Computed values

rock-salt YSb (space group Fm-3m) by GGA-PBE => cell volume V 238.9 Å³, number of formula units Z 4
monoclinic LiCa4InAs4 (space group P2_1, #4) by r²SCAN => cell volume V 502.0 Å³, number of atoms in the cell 20
orthorhombic CsRbNa2Ti2O6 (space group Amm2, #38) by HSE => cell volume V 371.3 Å³, number of atoms in the cell 24
MgAg2ZrSe4 (space group I-42m) by CAM-B3LYP => cell volume V (16 atoms) 449.7 Å³